Simulation summary

SrCaAu2As2 [P-3m1, No. 164] by HSE06 with spin-orbit coupling => HSE06+SOC band gap 0.00 eV, E_inv (HSE06, negative for inverted bands) -0.67 eV